Calculated properties

hybrid DFT (HSE06) predicts that Ca4Na3O15P3Te in P6_3 has a calculated band-gap energy of 6.3 eV.
r2SCAN+rVV10 gives TlErMgBr6 (thallium erbium magnesium bromide) in P-31c an avg. Bader vol. (Tl) of 32.8 Å^3, an avg. Bader vol. (Er) of 15.1 Å^3, an avg. Bader vol. (Mg) of 6.0 Å^3 and an avg. Bader vol. (Br) of 40.1 Å^3.
PET-OMat-S (machine-learned potential) gives Se2Te2Y3 in C2/m a G_VRH of 27.62 GPa, a Hill Young's modulus EH of 68.19 GPa, a Poisson's ratio (Voigt–Reuss–Hill average) of 0.234, a vL (polycrystal) of 3.833 km/s, a vt (polycrystal) of 2.258 km/s and a Debye temperature ΘD from the average sound velocity of 240.4 K.
DFT (PBEsol) gives ordered Si0.5Ge0.5 in P-6m2 a ΔE relative to the ZB phase of 7.55 meV per atom.
r2SCAN+rVV10 with HSE06 band edges gives Cr_Cd in Cd2HgSeTe2 in Cmc2_1 (growth conditions giving the lowest defect formation energy) a defect formation energy ΔHD,q (q = +2, EF = EV) of 0.93 eV, a defect formation energy ΔHD,q (q = +1, EF = EV) of 0.90 eV, a defect formation energy ΔHD,q (q = 0, EF = EV) of 1.30 eV and a defect formation energy ΔHD,q (q = -1, EF = EV) of 2.46 eV.
DFT (r2SCAN) predicts that Cl5Cs2ISn2 in Amm2 (biaxially strained by -2% in the (001) plane) has a cell volume per atom of 37 A^3/atom.
DFT (r2SCAN) gives the Hf-Ag-Au compound Hf2AgAu in Pmma a mean interband ε″ (800–2500 nm) of 15.
DFT (r2SCAN) predicts that Ca2CuAuN (calcium copper gold nitride) in P4/mmm has a bulk modulus of 78 GPa.
r2SCAN+rVV10 predicts that InSn5Se6 in C2/m has a 4p orbital population per Se atom (occupied states) of 4.5 and an EF-referenced center of mass of the occupied Se 4p partial DOS of -3.51 eV.
DFT (r2SCAN) gives Zr6SbN in R-3 a DOS(EF) of 0.72 per eV per atom.
r2SCAN+rVV10 with HSE06 band edges gives Vac_Si in silicon(IV) selenide in I-42d (growth conditions giving the lowest defect formation energy) (remark: further charges may be stable) a formation energy with the Fermi level at midgap of 1.86 eV.
r2SCAN and r2SCAN+rVV10 gives I2O7Ti in Cmc2_1 an ε∞ of 4.58, a lattice contribution to the static dielectric constant of 11.3, a refractive index n of 2.14, a linear birefringence of 0.312, a reflectance in the transparent region below the gap of 0.132 and an electronic polarizability αe of 19.1 Å³ per formula unit.
r2SCAN+rVV10 with HSE06 band edges gives the rhombohedral CrCl3(0001)/trigonal BaZnO2(0001) interface a valence band step from BaZnO2 to CrCl3 of -2.15 eV and a conduction band step from BaZnO2 to CrCl3 of -2.21 eV.
DFT (r2SCAN) gives CsO19P5Ti3 in Cm a phonon cut-off frequency ν_max of 1267 cm-1 and a highest longitudinal-optic mode frequency at the Brillouin zone centre of 1266 cm-1.
DFT (r2SCAN) gives Y5Ru2Sb (yttrium ruthenium antimonide) in I4/mcm a formation energy per atom of -0.6 eV per atom.
r2SCAN+U predicts that Sr2NiNbO6 in I4/m has a mean interband ε″ (800–2500 nm) of 4.0.